{"compound": "orthorhombic MnGaGe", "space_group": "No. 69", "method": "HSE06", "remark": "doubtful", "conventional cell volume (24 atoms) [Å³]": 414.7}
{"compound": "tetragonal GaAl2As3", "space_group": "No. 119", "method": "GFN1-xTB (tight binding)", "conventional cell volume [Å³]": 269.3, "number of formula units Z": 2}
{"compound": "cubic Rb2ZnF6", "space_group": "No. 225", "method": "AM05", "conventional cell volume [Å³]": 631.3, "number of atoms in the cell": 36, "volume per atom [Å³]": 17.54}
{"compound": "cubic Cs2PbGeI6", "space_group": "No. 225", "method": "PET-OMat-S (machine-learned potential)", "conventional cell volume [Å³]": 1905, "number of atoms in the cell": 40}
{"compound": "rhombohedral BiInSb2S6", "space_group": "No. 160", "method": "r2SCAN+D3(BJ)", "conventional cell volume (hexagonal axes, 30 atoms) [Å³]": 726.8}
{"compound": "orthorhombic TlBi3O4Br2", "space_group": "No. 38", "method": "r²SCAN", "conventional cell volume [Å³]": 426.6, "number of formula units Z": 2}
{"compound": "hexagonal CoIr2", "space_group": "No. 186", "method": "r²SCAN", "conventional cell volume [Å³]": 79.80, "number of atoms in the cell": 6}
{"compound": "cubic KBrF6", "space_group": "No. 216", "method": "PBE0", "conventional cell volume [Å³]": 628.5, "number of formula units Z": 4}